Computed values

Q: What does r2SCAN give for Ag3Pd2Sr2 (C2/m)?
A: The energy above the ground-state hull is 60 meV per atom, the cohesive energy is 3.27 eV atom⁻¹, the total density of states (TDOS) at EF is 0.35 per eV per atom, the unrenormalised electronic heat capacity coefficient is 5.81 mJ/(mol K²) and the density is 7.46 g cm⁻³.